Calculations on Cs2InF5 (#65) with r2SCAN yield a total magnetic moment per formula unit of 0.00 μB. Calculations on ZnAlAsSe (#31) with r2SCAN+rVV10 yield a total magnetic moment per formula unit of 0.00 μB. With r2SCAN, we obtain for Ba2AgTeO6 (#225) a total magnetic moment per formula unit of 0.26 μB. Calculations on Heusler Co2MnGa (#225) with LDA yield a total magnetic moment per formula unit of 4.04 μB.